Simulation summary

Crystal & Symmetry & Functional & Remark & Result \\
\hline
Ni$_2$Pd$_3$IrFe$_2$ & Pmmm, No. 47 & AM05 & another spin order may be lower & magnetic moment 9.28 μB per formula unit \\
gadolinium borate (GdBO$_3$) & P2$_1$/m, No. 11 & DFT (r2SCAN) & - & net moment 0.00 μB per formula unit \\
AlPdMg & Pnma, No. 62 & DFT (r2SCAN) & - & magnetic moment per formula unit 0.00 μB \\
FeRuBi$_2$O$_6$ & P4/mmm, No. 123 & HSE12s & another spin order may be lower & magnetic moment 6.09 μB/formula unit \\
AgEu$_4$As & Cmmm, No. 65 & r2SCAN+SOC & another spin order may be lower & magnetic moment 30.22 μB per formula unit \\
VCu$_2$CsSe$_4$ & Ama2, No. 40 & DFT (PBE) & - & magnetic moment 0.00 μB per formula unit \\
Rh$_3$Co$_4$ & I4/mmm, No. 139 & DFT (r2SCAN) & - & net magnetic moment 10.40 μB per formula unit \\
RuCrZrTi & P4mm, No. 99 & rev-vdW-DF2 & another spin order may be lower & magnetic moment 1.49 μB per formula unit \\
Rh$_8$Li$_4$SbTe$_3$ & Pm$\bar{3}$m, No. 221 & r2SCAN+rVV10 & - & total spin moment per formula unit 3.41 μB \\
TaNCl & P2$_1$/m, No. 11 & DFT (r2SCAN) & - & net magnetic moment per formula unit 0.00 μB \\
ZnMn$_8$ & I4/mmm, No. 139 & DFT (r2SCAN) & doubtful; another spin order may be lower & magnetic moment 5.80 μB/formula unit \\
BaBi2Mo4O16 & C2/c & r2SCAN+rVV10 & - & magnetic moment per formula unit 0.00 μB \\
YNiNpO6 & P-31c & r2SCAN+U & - & total magnetic moment 0.00 μB/formula unit \\
Fe$_6$CoW & Fmmm, No. 69 & HISS & another spin order may be lower & net magnetic moment per formula unit 17.06 μB \\
Cs2Mg3Nb2S9 & P1 & DFT (r2SCAN) & - & net magnetic moment 0.00 μB per formula unit \\
RhCo$_2$Fe & Pnma, No. 62 & BLYP & another spin order may be lower & magnetic moment per formula unit 5.86 μB \\